First-principles data

formula	space group	case	theory	calculated bandgap energy [eV]
Ba2CaS3	P-3m1	-	HSE	3.1
(Ta<sub>0.625</sub>Ru<sub>0.375</sub>)<sub>2</sub>O<sub>5</sub>	No. 15	random substitutional alloy	HSE	1.9
MgCoO3	Cmcm	-	r²SCAN	0.2
LaAuSTe	R-3m	-	SG4	0.0
YLaH<sub>2</sub>I<sub>4</sub>	No. 12	lattice fixed to that of LaScH<sub>2</sub>I<sub>4</sub>	HSE03	3.3
TiVSi<sub>4</sub>(110) surface	No. 22	4.0 Å thick film	PBEsol+DMFT	0.0
lanthanum orthoarsenate	No. 141	-	DD-RSH-CAM	8.2
SrSi<sub>2</sub>O<sub>5</sub>	No. 64	-	DD-r²SCANH with spin-orbit coupling	8.2